Simulation summary

formula; symmetry; system; experiment; theory; computed direct band gap [eV]
cubic AlP; -; -; smallest direct gap = 3.62 eV (zincblende, 298 K); GW (G0W0 from PBE); 4.136
InBN2; R3m; -; -; HSE06@PBE; 1.807
zinc-blende CdS; -; -2.4% biaxial strain in the (001) plane; unstrained CdS (sphalerite, F-43m): band gap = 2.42 eV (298 K); HSE06@PBE; 1.986
GeSi₃; No. 42; -1% uniaxial strain along [100]; -; r2SCAN; 0.728